Within r2SCAN + spin-orbit coupling, holes in Ba2NdNbO6 (Fm-3m) is found to have a S at carrier concentration 1e+18 cm⁻³ and T = 900 K of 892 μV K⁻¹, a S at carrier concentration 1e+19 cm⁻³ and T = 900 K of 694 μV K⁻¹, a S at carrier concentration 1e+20 cm⁻³ and T = 900 K of 496 μV K⁻¹ and a S at carrier concentration 1e+21 cm⁻³ and T = 900 K of 299 μV K⁻¹. Within r2SCAN + spin-orbit coupling, holes in Sb2SeS2 (No. 166) (remark: The undoped crystal's own electrons and holes change the coefficient by 10 μV/K or more up to 10¹⁸ per cm³ at 600 K and up to 10¹⁹ at 900 K, and the second set's often at heavier doping and lower temperature too. Those values, of which some even have their sign reversed, hang on the gap, and on giving electrons and holes the same relaxation time. r2SCAN usually makes a gap too narrow. HSE06 gives these bands a gap of 0.76 eV) is found to have a S at carrier concentration 1e+19 cm⁻³ and T = 900 K of 347 μV K⁻¹, a S at carrier concentration 1e+20 cm⁻³ and T = 900 K of 352 μV K⁻¹ and a S at carrier concentration 1e+21 cm⁻³ and T = 900 K of 167 μV K⁻¹. Within r2SCAN + spin-orbit coupling, conduction electrons in Mg2Al2Te2S3 (No. 164) is found to have a S at carrier concentration 1e+18 cm⁻³ and T = 900 K of -659 μV K⁻¹, a S at carrier concentration 1e+19 cm⁻³ and T = 900 K of -461 μV K⁻¹, a S at carrier concentration 1e+20 cm⁻³ and T = 900 K of -268 μV K⁻¹ and a S at carrier concentration 1e+21 cm⁻³ and T = 900 K of -108 μV K⁻¹. Holes in calcium carbonate (No. 150) was studied in r2SCAN + spin-orbit coupling, where its S at carrier concentration 1e+18 cm⁻³ and T = 900 K equals 862 μV K⁻¹, its S at carrier concentration 1e+19 cm⁻³ and T = 900 K equals 664 μV K⁻¹, its S at carrier concentration 1e+20 cm⁻³ and T = 900 K equals 465 μV K⁻¹ and its S at carrier concentration 1e+21 cm⁻³ and T = 900 K equals 266 μV K⁻¹. Conduction electrons in YAgSn (No. 186) was studied in r2SCAN + spin-orbit coupling (remark: The undoped crystal's own electrons and holes change the coefficient by 10 μV/K or more up to 10²¹ per cm³ at 300 K, up to 10²¹ at 600 K and up to 10²¹ at 900 K, and the second set's often at heavier doping and lower temperature too. Those values hang on the overlap, and on giving electrons and holes the same relaxation time. r2SCAN can close a real gap. HSE06 gives these bands no gap), where its S at carrier concentration 1e+18 cm⁻³ and T = 900 K equals -29 μV K⁻¹, its S at carrier concentration 1e+19 cm⁻³ and T = 900 K equals -30 μV K⁻¹, its S at carrier concentration 1e+20 cm⁻³ and T = 900 K equals -32 μV K⁻¹ and its S at carrier concentration 1e+21 cm⁻³ and T = 900 K equals -39 μV K⁻¹. Within r2SCAN + spin-orbit coupling, holes in ordered Mg0.75Hg0.25O (No. 65) (remark: The undoped crystal's own electrons and holes change the coefficient by 10 μV/K or more up to 10¹⁸ per cm³ at 900 K, and the second set's often at heavier doping and lower temperature too. Those values hang on the gap, and on giving electrons and holes the same relaxation time. r2SCAN usually makes a gap too narrow. HSE06 gives these bands a gap of 2.09 eV) is found to have a S at carrier concentration 1e+18 cm⁻³ and T = 900 K of 732 μV K⁻¹, a S at carrier concentration 1e+19 cm⁻³ and T = 900 K of 553 μV K⁻¹, a S at carrier concentration 1e+20 cm⁻³ and T = 900 K of 356 μV K⁻¹ and a S at carrier concentration 1e+21 cm⁻³ and T = 900 K of 174 μV K⁻¹. Within r2SCAN + spin-orbit coupling, holes in Mg2ZnN2 (No. 12) (remark: The undoped crystal's own electrons and holes change the coefficient by 10 μV/K or more up to 10¹⁹ per cm³ at 900 K, and the second set's often at heavier doping and lower temperature too. Those values hang on the gap, and on giving electrons and holes the same relaxation time. r2SCAN usually makes a gap too narrow. HSE06 gives these bands a gap of 1.71 eV) is found to have a S at carrier concentration 1e+18 cm⁻³ and T = 900 K of 190 μV K⁻¹, a S at carrier concentration 1e+19 cm⁻³ and T = 900 K of 621 μV K⁻¹, a S at carrier concentration 1e+20 cm⁻³ and T = 900 K of 435 μV K⁻¹ and a S at carrier concentration 1e+21 cm⁻³ and T = 900 K of 234 μV K⁻¹. Within r2SCAN + spin-orbit coupling, conduction electrons in CaSnV2O8 (No. 12) is found to have a S at carrier concentration 1e+18 cm⁻³ and T = 900 K of -799 μV K⁻¹, a S at carrier concentration 1e+19 cm⁻³ and T = 900 K of -600 μV K⁻¹, a S at carrier concentration 1e+20 cm⁻³ and T = 900 K of -402 μV K⁻¹ and a S at carrier concentration 1e+21 cm⁻³ and T = 900 K of -200 μV K⁻¹. Within HSE06 + spin-orbit coupling, electrons in BaSr4Te5 (I4/mmm) is found to have a S at carrier concentration 1e+18 cm⁻³ and T = 900 K of -601 μV K⁻¹, a S at carrier concentration 1e+19 cm⁻³ and T = 900 K of -404 μV K⁻¹, a S at carrier concentration 1e+20 cm⁻³ and T = 900 K of -215 μV K⁻¹ and a S at carrier concentration 1e+21 cm⁻³ and T = 900 K of -69 μV K⁻¹. Holes in In5S5Br (No. 31) was studied in r2SCAN + spin-orbit coupling, where its S at carrier concentration 1e+18 cm⁻³ and T = 900 K equals 628 μV K⁻¹, its S at carrier concentration 1e+19 cm⁻³ and T = 900 K equals 432 μV K⁻¹, its S at carrier concentration 1e+20 cm⁻³ and T = 900 K equals 235 μV K⁻¹ and its S at carrier concentration 1e+21 cm⁻³ and T = 900 K equals 62 μV K⁻¹. Within r2SCAN + spin-orbit coupling, holes in iron diarsenide (No. 58) (remark: The undoped crystal's own electrons and holes change the coefficient by 10 μV/K or more up to 10¹⁹ per cm³ at 600 K and up to 10²⁰ at 900 K, and the second set's often at heavier doping and lower temperature too. Those values, of which some even have their sign reversed, hang on the gap, and on giving electrons and holes the same relaxation time. r2SCAN usually makes a gap too narrow. HSE06 gives these bands a gap of 1.29 eV) is found to have a S at carrier concentration 1e+18 cm⁻³ and T = 900 K of -102 μV K⁻¹, a S at carrier concentration 1e+19 cm⁻³ and T = 900 K of -71 μV K⁻¹, a S at carrier concentration 1e+20 cm⁻³ and T = 900 K of 205 μV K⁻¹ and a S at carrier concentration 1e+21 cm⁻³ and T = 900 K of 278 μV K⁻¹. Holes in CsCl-type HfOs was studied in r2SCAN + spin-orbit coupling (remark: The undoped crystal's own electrons and holes change the coefficient by 10 μV/K or more up to 10²¹ per cm³ at 300 K, up to 10²¹ at 600 K and up to 10²¹ at 900 K, and the second set's often at heavier doping and lower temperature too. Those values hang on the overlap, and on giving electrons and holes the same relaxation time. HSE06 gives these bands no gap), where its S at carrier concentration 1e+18 cm⁻³ and T = 900 K equals 14 μV K⁻¹, its S at carrier concentration 1e+19 cm⁻³ and T = 900 K equals 14 μV K⁻¹, its S at carrier concentration 1e+20 cm⁻³ and T = 900 K equals 14 μV K⁻¹ and its S at carrier concentration 1e+21 cm⁻³ and T = 900 K equals 16 μV K⁻¹.